First-principles data

Cr2Ni3O6 (C2/m, no. 12) / r2SCAN+U / magnetic moment: 0.00 μB per formula unit
CoZn7Se8 (F-43m, no. 216) / r²SCAN / total magnetic moment: 0.00 μB/formula unit
ZnAg2F4 (Pbam, no. 55) / r2SCAN+rVV10 / total spin moment: 0.00 μB/formula unit
orthorhombic VLaO3 / r2SCAN+rVV10 (remark: other calculations of this phase find no net moment) / total spin moment: 2.0 μB/formula unit